First-principles data

crystal & symmetry & functional & result \\
\hline
LuScO$_3$ (lutetium scandium oxide) & Pnma & PBEsol & unit-cell volume 234.9 Å³; number of formula units Z 4 \\
KTaN$_2$ & Cm & r2SCAN & volume of the conventional unit cell 110.4 Å³; number of formula units Z 2; volume per atom 13.80 Å³ \\